Within DFT-r2SCAN, Ba3 Ir4 Zn2 in C2/m, #12 is found to have a magnetic moment of 0.11 μB/atom.